First-principles data

1. Zr-Rh-Cu-Ga compound ZrRhCuGa in F-43m, #216: DFT (r2SCAN) ε′(633 nm) 6.7, ε″(633 nm) 10
2. CsAs2Se3 in Pnma, #62: r2SCAN+rVV10 barycentre of the filled part of the Se 4p band referenced to the valence band edge Ev -2.11 eV
3. Ca-Pd-Sn compound CaPdSn2 in Cmcm, #63: DFT (r2SCAN) DOS at EF with SOC 0.31 per eV per atom
4. rutile CrO2 in P42/mnm: B3LYP spin moment per Cr atom 1.83 μB
5. erbium silver tungsten oxide ErAgW2O8 in C2/m, #12, temp. 600 K: DFT (r2SCAN) frequency below which phonons contribute 50% of κL in 100 nm grains 74 cm^-1, frequency below which phonons contribute 90% of κL in 100 nm grains 690 cm^-1
6. bismuth chromium tantalum oxide BiCrTaO6 in Cmm2, #35: r2SCAN+U Nv at 300 K 8.1e+19 cm^-3, valence-band separation Ev1 − Ev2 within the VBM spin channel 0.54 eV, energy offset to the valence-band maximum of the other spin channel 0.24 eV
7. Ca2Mg3H10 in C2/m: hybrid DFT (HSE06) theoretical VBM–CBM gap 3.50 eV
8. bismuth disulfide (BiS2) in C2/m, #12, (31-2) surface, S termination above S and S, from the bulk band edges: r2SCAN+rVV10 surface electron affinity χ 3.97 eV
9. copper manganese niobium sulfide CuMnNbS4 in Imma, #74: DFT (r2SCAN) plasma energy ħω_p 2.39 eV, Fermi velocity vF (rms) 3.36 ×10⁵ m/s, electrical resistivity times electron MFP 30.3 ×10⁻¹⁶ Ω m², lowest free-carrier plasma energy 2.07 eV, largest principal plasma frequency 2.73 eV, ρλ product along the best axis 23.6 ×10⁻¹⁶ Ω m²
10. film of Pt(110) on ZrGe(110), fit 3: r2SCAN+rVV10 W_sep 4.61 J/m2, minimum distance across the interface d_min 2.47 Å, work function of the film minus that of the substrate 1.43 eV
11. BaYbAsCl in R3m: r2SCAN+rVV10 formation enthalpy -1.92 eV/atom
12. Tl2SrUBr8 in P-1: r2SCAN+U saturation magnetisation μ_0M_s 0.049 T
13. Zr-Pd-Cu-In compound ZrPdCuIn in F-43m, #216: DFT (r2SCAN) single-crystal elastic constant C11 168 GPa, single-crystal elastic constant C12 128 GPa, single-crystal elastic constant C44 73.4 GPa
14. Pm-3m NbIr3(110) on Pnma Ca3SiO(100): r2SCAN+rVV10 with HSE06 band edges (remark: this method failed a lab check: a barrier's change between two metals on one substrate) Schottky barrier to the conduction band 0.324 eV, Schottky barrier to the valence band 0.230 eV
15. Ni8Si2P in Immm, #71: DFT (r2SCAN) ρλ along the worst axis 20.4 ×10⁻¹⁶ Ω m²
16. Sc5O5N in C2/m, #12: DFT (r2SCAN) interband contribution to ε2 at 3 eV 0.54, interband contribution to ε2 at 5 eV 1.4